When Ti5Rh4Pt (P4/mmm) is calculated with PET-OMat-S (machine-learned potential), the unit cell volume (10 atoms) is 151.2 Å³ and the volume per atom is 15.12 Å³. When Cu2NaRbF6 (No. 123) is calculated with r²SCAN, the unit cell volume is 128.2 Å³, the number of formula units Z is 1 and the volume per atom is 12.82 Å³. We ran GGA-PBE on CuMgN (No. 216) and found that its unit cell volume (12 atoms) is 137.4 Å³. We ran r²SCAN on FeCoNiCuSr2N4 (No. 139) and found that its unit cell volume (Z = 16) is 2219 Å³. We ran GGA-PBEsol on Mg4HgS3Se2 (No. 160) and found that its unit cell volume (hexagonal axes) is 734.6 Å³ and its number of atoms in the cell is 30. When ThOS (P4/nmm) is calculated with r²SCAN, the unit cell volume (6 atoms) is 107.1 Å³ and the volume per atom is 17.85 Å³. When zinc blende ZnSe is calculated with MS2, the unit cell volume is 180.5 Å³ and the number of formula units Z is 4. When Ni5Au6 (No. 71) is calculated with r²SCAN, the unit cell volume (Z = 2) is 326.4 Å³. We ran DFT-LDA on KTe2Se6 (No. 166) and found that its unit cell volume (hexagonal axes) is 1738 Å³ and its number of atoms in the cell is 54. When AuNa4HCl2 (No. 10) is calculated with r²SCAN, the unit cell volume is 175.8 Å³ and the number of atoms in the cell is 8. When Hg2Zn3S5 (Imm2) is calculated with PET-OMat-S (machine-learned potential), the unit cell volume is 453.0 Å³ and the number of formula units Z is 2. We ran r²SCAN on V2ReCo (Fm-3m) and found that its unit cell volume (Z = 4) is 207.7 Å³.